HISS run on tetragonal cadmium cyanamide in I-42d, no. 122, -1.5% (100) biaxial strain finished: computed smallest direct gap = 4.861 eV, energy relative to the unstrained cell = 1.639 meV/atom, mean in-plane stress, positive in tension = -1.028 GPa
r²SCAN run on CoSbS3 in Pnma finished: band centre from the valence band top (filled shells, S 3p) = -3.70 eV
r²SCAN run on cubic CoMnTiSi in F-43m, no. 216 finished: bulk modulus = 239 GPa
r2SCAN+rVV10 with HSE06 band edges run on orthorhombic ZnSr2P2 in Cmc21, no. 36, vacancy on the phosphorus sublattice, site at 0 0.44 0.8, multiplicity 4, Wyckoff letter a (remark: further charges may be stable) finished: unpaired electrons (charge +2) = 1, unpaired electrons (charge +1) = 0.00, unpaired electrons (charge 0) = 1, unpaired electrons (charge -1) = 0.00
DD-r2SCANH run on monoclinic Hf3GeO8 in C2/m, no. 12, lattice parameters set to Ti3GeO8 values (remark: doubtful: the cells may differ in a second way, such as a distortion that only some of them made, so their differences needn't come from the stated change) finished: computed smallest direct gap = 6.022 eV
r2SCAN+U run on monoclinic PuSr2Cs3O6 in C2/m, no. 12 finished: site moments (Pu) = 2.84 μB
HSE06 run on trigonal Ag4LiF5 in P3m1, no. 156 finished: computed least direct gap = 0.65 eV
r²SCAN run on orthorhombic Ir4RhFe in Pmmm, no. 47 finished: interband ε2 (0.5 eV) = 185, interband ε2 (0.75 eV) = 122, interband ε2 (1 eV) = 90, interband ε2 (1.25 eV) = 69, interband ε2 (1.5 eV) = 55, interband ε2 (2 eV) = 40
r2SCAN+rVV10 run on monoclinic La2Ba9S12 in C2/m, no. 12 finished: computed band gap = 2.56 eV
PBEsol run on low cristobalite (silica), +4.5% [001]/[100] shear strain finished: energy relative to the unstrained cell = 6.572 meV/atom, shear stress = 3.154 GPa
GW (G0W0 from r2SCAN) run on half-Heusler titanium cobalt antimonide in F-43m, no. 216 finished: computed least direct gap = 1.89 eV, quasiparticle weight at valence top = 0.69, computed band gap with spin-orbit coupling = 1.31 eV, computed least direct gap with spin-orbit coupling = 1.88 eV
r²SCAN run on hexagonal RuTiAs in P-62m, no. 189 finished: resistivity times mean free path along worst axis = 31.6 ×10⁻¹⁶ Ω m²
r2SCAN + SOC run on WH in P63/mmc, electrons (remark: The undoped crystal's own electrons and holes change the coefficient by 10 μV/K or more up to 10²¹ per cm³ at 300 K, up to 10²¹ at 600 K and up to 10²¹ at 900 K, and the second set's often at heavier doping and lower temperature too. Those values, of which some even have their sign reversed, hang on the overlap, and on giving electrons and holes the same relaxation time. r2SCAN can close a real gap) finished: Seebeck coefficient at 900 K (doping 1e+18 per cm³) = 3 μV/K, Seebeck coefficient at 900 K (doping 1e+19 per cm³) = 3 μV/K, Seebeck coefficient at 900 K (doping 1e+20 per cm³) = 2 μV/K, Seebeck coefficient at 900 K (doping 1e+21 per cm³) = 0 μV/K
HSE06 + SOC run on rhombohedral SnIn2MgO6 in R3, no. 146, hole carriers finished: Seebeck coefficient at 600 K (doping 1e+18 per cm³) = 823 μV/K, Seebeck coefficient at 600 K (doping 1e+19 per cm³) = 625 μV/K, Seebeck coefficient at 600 K (doping 1e+20 per cm³) = 427 μV/K, Seebeck coefficient at 600 K (doping 1e+21 per cm³) = 231 μV/K
r²SCAN run on orthorhombic Ru6Ta5Hf in Cmmm, no. 65 finished: electrons per atom (filled shells, Hf 5d) = 2.9, band centre from the Fermi level (filled shells, Hf 5d) = -3.18 eV, electrons per atom (filled shells, Ta 5d) = 3.8, band centre from the Fermi level (filled shells, Ta 5d) = -3.46 eV, electrons per atom (filled shells, Ru 4d) = 7.3, band centre from the Fermi level (filled shells, Ru 4d) = -3.37 eV
MACE-MPA-0 (machine-learned potential) run on Ti2SiMoC4 in P3m1 finished: shear modulus (Hill average) = 64.68 GPa, Young's modulus (Hill average) = 172.1 GPa, elastic constant C11 = 265.8 GPa, elastic constant C12 = 122.5 GPa, elastic constant C13 = 116.5 GPa, elastic constant C33 = 281.6 GPa
r2SCAN+U run on trigonal CoBiAgF6 in P-31c, no. 163 finished: energy above hull = 97 meV/atom, density = 5.89 g/cm³, formation energy with spin-orbit coupling = -2.059 eV/atom
PET-OMAD-S+D3(BJ) (machine-learned potential) run on monoclinic ZnN6 in P21/c, no. 14, under uniaxial strain of +0.75% in the [010] direction (remark: without LO-TO splitting) finished: highest zone-center phonon frequency = 2279 cm⁻¹
evGW@r2SCAN run on orthorhombic BiPd4Zr3As3 in I222, no. 23 finished: computed band gap = 1.00 eV
r2SCAN0 run on orthorhombic CdGdCsSe3 in Cmcm, no. 63, structure relaxed with r2SCAN+rVV10 finished: computed band gap = 4.08 eV [measured: band gap = 2.54 eV (single crystal, (001) face)]
r2SCAN+rVV10 run on Rb2MgAt4 in I4/mmm finished: electron density of states mass = 0.30 m_e, effective density of conduction states at 300 K = 4.2e+18 per cm³, distance to the next conduction band = 1.18 eV, hole mass = 1.4 m_e, hole density of states mass = 2.9 m_e, effective density of valence states at 300 K = 1.2e+20 per cm³
r²SCAN run on orthorhombic PmLiGeO4 in Pbcn, no. 60 finished: mean electron effective mass = 0.49 electron masses
r²SCAN run on monoclinic Ir4La8Ca in C2/m, no. 12 (remark: metallic, and in good metals electrons carry most of the heat) finished: bulk over shear modulus = 2.55, longitudinal sound speed = 2.75 km/s, transverse sound speed = 1.40 km/s, mean sound speed = 1.56 km/s, Debye temperature = 142 K, minimum lattice thermal conductivity = 0.29 W/(m K)
rev-vdW-DF2 run on trigonal WTaSe2Te2 in P3m1, no. 156, neutral vacancy on the tellurium sublattice (site 3 of 4), supercell size: 36 atoms, reference: pure elements (remark: doubtful: it includes the strain energy of another functional's geometry) finished: formation energy = 2.35 eV
r²SCAN run on tetragonal RhNi4La2Si3 in P-4m2, no. 115 finished: electrons per atom (filled shells, Rh 4d) = 8.4, band centre from the Fermi level (filled shells, Rh 4d) = -2.55 eV, electrons per atom (filled shells, Si 3p) = 3.0, band centre from the Fermi level (filled shells, Si 3p) = -3.33 eV
r²SCAN run on monoclinic RuLaSi2 in P21/m, no. 11 finished: highest phonon energy = 54 meV
r²SCAN run on orthorhombic AlRh2Y6 in Immm, no. 71 finished: volume = 25.7 Å³ per atom
r²SCAN run on Ba4Bi3ZnO12 in Im-3m finished: permittivity at 633 nm (ε1) = 4.9, permittivity at 633 nm (ε2) = 0.85
r2SCAN+rVV10 run on cubic Fe5Zr in F-43m, no. 216 finished: density of states within about 0.4 eV of the Fermi level = 0.396 states/eV per atom, spin polarisation near the Fermi level = -24.64 %, largest spin moment on one atom = 3.057 μB
BEEF-vdW run on rhombohedral VTa2HfC3 in R3m, no. 160 finished: density of states within about 0.2 eV of the Fermi level = 0.756 states/eV per atom
r2SCAN+rVV10 shifted to the HSE06 gap run on monoclinic Ag2CeTl2Se4 in C2/m, no. 12 finished: computed onset above band gap = 0.41 eV, onset of direct absorption at 10 per μm = 2.09 eV, direct absorption at 589 nm = 11 per μm, efficiency of an ideal solar cell 0.5 μm thick by direct absorption = 19.3 %
r²SCAN run on tetragonal Ga3CuSr in I4mm, no. 107 finished: resistivity at 300 K = 12.9 μΩ cm